DFT results

r²SCAN gives epsilon-Cu3Sb a relative change in cell parameter a (%) for a relative volume change of 1% of 0.01, an axial strain εb (%) at a volume strain of 1% of 0.06 and a % change in c per 1% change in cell volume of 0.93.
r2SCAN+U gives InWO2 in C2/m, monoclinic a relative change in cell parameter a (%) for a relative volume change of 1% of 0.62, an axial strain εb (%) at a volume strain of 1% of 0.28 and a % change in c per 1% change in cell volume of 0.17.